First-principles data

DFT (r2SCAN) run on HfPdPt2 (space group P4/mmm) finished: states at the Fermi level = 0.084 per eV per atom
DFT (r2SCAN) run on CrB-type ThRh finished: states at the Fermi level = 0.58 per eV per atom
DFT (r2SCAN) run on rhombohedral Rh4AlSi3 (space group R3) finished: states at the Fermi level = 0.60 per eV per atom
DFT (r2SCAN) run on tetragonal Hf2ZrZn (space group P4mm) finished: states at the Fermi level = 0.90 per eV per atom